Ca4Mg4SnGe3 (calcium magnesium tin germanide) (space group #107) by r2SCAN+SOC => cell volume (24 atoms) 590.1 Å³
D022 TaNi3 (space group #139) by r2SCAN => cell volume (Z = 2) 96.05 Å³
AlBNSb (space group #160) by PBEsol => cell volume (hexagonal axes) 172.9 Å³, number of formula units Z 3, volume per atom 14.40 Å³
CuSO4 (copper sulfate) (space group #11) by r2SCAN+D4 (remark: not the ground state) => cell volume 148.3 Å³, number of formula units Z 2, volume per atom 12.36 Å³
Cs2MnTe2 (cesium manganese telluride) (space group #72) by r2SCAN => cell volume (20 atoms) 896.9 Å³
HOF (space group #19) by SCAN+rVV10 => cell volume (Z = 4) 100.8 Å³, volume per atom 8.401 Å³
BPH2 (space group #156) by r2SCAN+rVV10 => cell volume (4 atoms) 43.08 Å³, volume per atom 10.77 Å³
KLiZnTe2 (potassium lithium zinc telluride) (space group #12) by PBEsol => cell volume (20 atoms) 575.0 Å³
Sc3AlN4 (space group Cmmm) by PBEsol => cell volume (16 atoms) 168.5 Å³
intermetallic PtAuMgAg (space group #10) by r2SCAN => cell volume 133.2 Å³, number of atoms in the cell 8
CaRuO3 (calcium ruthenium trioxide) (space group #140) by MACE-MPA-0 (machine-learned potential) => cell volume (20 atoms) 237.0 Å³
intermetallic SrCa2Ir (space group #63) by r2SCAN => cell volume 498.2 Å³, number of atoms in the cell 16, volume per atom 31.14 Å³
Ga3AlSb2As2 (space group #25) by PBEsol => cell volume (8 atoms) 205.0 Å³
BaSrCa2Sb2O (space group #107) by MACE-MPA-0 (machine-learned potential) => cell volume 413.5 Å³, number of atoms in the cell 14, volume per atom 29.54 Å³
Cd5S3SeTe (space group #160) by PBEsol => cell volume (hexagonal axes) 813.0 Å³, number of formula units Z 3, volume per atom 27.10 Å³
ScIn3O6 (scandium indium oxide) (space group #206) by r2SCAN => cell volume (80 atoms) 1028 Å³, volume per atom 12.85 Å³
Cs2Sn2Cl3I3 (space group #47) by PBE => cell volume 431.3 Å³, number of formula units Z 1
intermetallic PdPb2 (space group #140) by PBEsol => cell volume 274.9 Å³, number of formula units Z 4, volume per atom 22.91 Å³
rhombohedral bismuth telluride by r2SCAN+D3 => cell volume (hexagonal axes, 15 atoms) 525.8 Å³
PbSi4O9 (space group #5) by vdW-DF2 => cell volume (28 atoms) 333.5 Å³
Cu10Mn2S7 (copper manganese sulfide) (space group #9) by r2SCAN => cell volume (76 atoms) 1211 Å³
β-K2SO4-type barium orthosilicate by HSE06 => cell volume (Z = 4) 448.0 Å³
rhombohedral silver bismuth selenide (space group #166) by PBEsol => cell volume (hexagonal axes) 285.2 Å³, number of atoms in the cell 12
BaCaF2Cl2 (space group #166) by PET-MAD-S 1.6 (machine-learned potential) => cell volume (hexagonal axes) 427.3 Å³, number of formula units Z 3
ordered Ge1.5Si1.5N4 (space group #6) by PBE => cell volume (14 atoms) 164.6 Å³
ZnWO4 (zinc tungstate) (space group #1) by PET-OMAD-S (machine-learned potential) => cell volume (Z = 4) 274.0 Å³
Ti6BSnSi (space group P-6) by BLYP => cell volume 148.1 Å³, number of formula units Z 1
intermetallic La2MnGa6 (space group #225) by r2SCAN => cell volume 736.2 Å³, number of atoms in the cell 36
intermetallic Nb2Co2Al (space group #71) by vdW-DF3-opt1 => cell volume 140.8 Å³, number of atoms in the cell 10
Ba3Nb2S7 (barium niobium sulfide) (space group #139) by r2SCAN+rVV10 => cell volume 591.1 Å³, number of atoms in the cell 24
TiNb2TaC4 (space group P2/m) by PET-MAD-S 1.6 (machine-learned potential) => cell volume (8 atoms) 87.63 Å³, volume per atom 10.95 Å³
AlGaB2Sb3As (space group #6) by SevenNet-l3i5 (machine-learned potential) => cell volume (8 atoms) 179.9 Å³, volume per atom 22.48 Å³